First-principles data

- Mo3MnB4(012) surface in Pm: DFT-r2SCAN surface energy 2.7 J/m2
- MAX-phase Ti2GaN(10-10) surface: DFT-r2SCAN surface energy 1.8 J/m2
- LaTa3O9(10-1) surface in P2_1/m: DFT-r2SCAN surface energy 0.5 J/m2
- Ca3Cu4Si4 in Immm, (114) surface, ending in Si over Si and CaCu: DFT-r2SCAN surface energy 1.1 J/m2
- NaAsS2 in C2/c, (001) surface, 11.0 Å film: rev-vdW-DF2 (remark: doubtful: it includes the strain energy of another functional's geometry) surface energy 0.3 J/m2
- Ca8Mn15CoP16(001) surface in P1: DFT-r2SCAN (remark: may be polar) surface energy 1.6 J/m2
- YScO4(010) surface in Cm, 7.1 Å thick layer: DFT-PBEsol surface energy 1.3 J/m2
- CaIrAl4Si2(101) surface in P4/mmm: DFT-r2SCAN surface energy 1.2 J/m2
- calcium orthogermanate(103) surface in P2_1/c: DFT-r2SCAN surface energy 0.9 J/m2
- NbV4Mn5(101) surface in P4/mmm, 5.6 Å thick layer: DFT-PBEsol surface energy 3.6 J/m2
- La3Ti2Ge4N11(010) surface in Pc: DFT-r2SCAN surface energy 1.8 J/m2
- MgCu2Ge2(114) surface in I4/mmm: DFT-r2SCAN surface energy 0.8 J/m2
- Ba5Si3 in P4/ncc, (001) surface, ending in Si over 4 Ba: DFT-r2SCAN surface energy 0.5 J/m2
- BaSnS3(011) surface in Pnma: r2SCAN+rVV10 surface energy 0.6 J/m2
- HfTi2N(100) surface in Cmmm: DFT-r2SCAN surface energy 2.1 J/m2
- Sr2MgUO6 in P21/c, (010) surface: DFT-r2SCAN surface energy 1.1 J/m2